Simulation summary

According to G0W0@r2SCAN, tetragonal NaPrO2 (sodium praseodymium oxide) (No. 141) (against: Si) (remark: 4f levels left out) has a calculated QP gap at the G0W0 level of 5.50 eV.